Q: What does HSE06 give for tetragonal YLaSe₂ (P4/mmm, #123)?
A: The calculated energy band gap is 0.00 eV.

Q: What does HSE06 give for F on O's site next to interstitial H in wurtzite BeO (P63mc) (remark: some electrons of F_O–H_i(-4) may be the host's own; F_O–H_i(-4) may not be converged)?
A: The (−2/−4) thermodynamic transition level above the valence band edge is 9.06 eV and the (−2/−4) thermodynamic transition level below the conduction band edge is 0.52 eV.

Q: What does r2SCAN give for tetragonal USiSe (I4/mmm, #139)?
A: The interband imaginary permittivity ε″ at 3 eV is 12 and the interband imaginary permittivity ε″ at 5 eV is 11.

Task: estimate the r2SCAN+SOC result for monoclinic InZnF₅ (C2/c, #15).
Answer: bandgap (r2SCAN, SOC included) 3.83 eV

Q: What does r2SCAN+rVV10 with HSE06 band edges give for the triclinic In₄Sn₃O₁₂ (001)/rhombohedral Al₂O₃ (0001) interface?
A: The valence-band offset (In₄Sn₃O₁₂ minus Al₂O₃) is -0.177 eV and the conduction-band offset (In₄Sn₃O₁₂ minus Al₂O₃) is -5.59 eV.

Q: What does r2SCAN with HSE06 band edges give for C on O's site in Ba2P2TeO9 (P-1) (site 2i at 0.47 0.7 0.81)?
A: The (+1/−1) thermodynamic transition level above the valence band edge is 2.74 eV, the (+1/−1) thermodynamic transition level below the conduction band edge is 2.42 eV, the (−1/−2) thermodynamic transition level above the valence band edge is 3.23 eV and the (−1/−2) thermodynamic transition level below the conduction band edge is 1.93 eV.

Q: What does r2SCAN give for orthorhombic Sn₂Nb₃Ti₃ (Pmm2, #25)?
A: The inverse volume compressibility is 136 GPa.

Task: estimate the HSE06 result for MgCd2S2Te (P3m1) (+3% biaxial strain in the (0001) plane).
Answer: cell length a 4.393 Å, unit-cell parameter c 10.31 Å, density 4.246 g/cm³, mean distance to the closest neighbouring atom 2.601 Å, shortest Te–X distance (X in the first shell) 2.776 Å and distance from tellurium to the furthest atom in its first coordination sphere 2.800 Å

Task: estimate the r2SCAN result for orthorhombic Ag₄F₃ (Amm2, #38).
Answer: absorption cross section per unit volume of a small sphere in water from 400 to 700 nm 18 μm²/μm³ and absorption cross section per unit volume of a small sphere in water from 700 to 1350 nm 18 μm²/μm³

Task: estimate the r2SCAN+rVV10 result for orthorhombic GaBi₃Se₆ (Cmc2₁, #36).
Answer: dE_g/dP 23.3 meV/GPa, calculated hydrostatic deformation potential of the gap (dE_g/dlnV) -1.18 eV, calculated dE_g^dir/d ln V -2.91 eV and inverse volume compressibility 50.9 GPa

Task: estimate the r2SCAN+rVV10 result for cubic MgAl₂O₄ (110) on a cubic BaO (100) substrate, lattice match 2.
Answer: interfacial work of separation 1.13 J/m2, d_min (film–substrate) 1.80 Å and interface dipole potential 2.14 eV

Q: What does r2SCAN give for orthorhombic Ta₂Mg₃O₈ (Cmce, #64) (absolute temperature 300 K)?
A: The 50% thermal conductivity accumulation frequency is 58 1/cm and the 90% thermal conductivity accumulation frequency is 141 1/cm.

Q: What does r2SCAN give for rhombohedral Ni₆Ca₃SiB₂ (R3̄m, #166)?
A: The heat of formation is -0.41 eV/atom.

Task: estimate the r2SCAN result for tetragonal Ir₆TiHf (P4/mmm, #123).
Answer: interband imaginary permittivity ε″ at 3 eV 25 and interband imaginary permittivity ε″ at 5 eV 12

Q: What does r2SCAN give for orthorhombic ZnCdS₂ (Pmn2₁, #31)?
A: The principal component of the electric field gradient at the cadmium site is -2.55 ×10²¹ V/m², the cadmium electric field gradient (EFG) asymmetry parameter is 0.02, the principal component of the electric field gradient at the zinc site is -0.76 ×10²¹ V/m², the zinc electric field gradient (EFG) asymmetry parameter is 0.62, the magnitude of e²qQ/h at the Zn site is 2.25 MHz and the highest Zn NQR frequency is 0.634 MHz.

Q: What does PBEsol give for rhombohedral AlZnPSe (R3m, #160) (remark: doubtful)?
A: The effective mass of electrons is 0.14 m0.